tetragonal Mn$_{11}$Pd$_{21}$ in P4/mmm by r2SCAN with spin-orbit coupling in second variation → orbital moment m$_{L}$ of the most magnetic atom calculated with r²SCAN 0.007 Bohr magnetons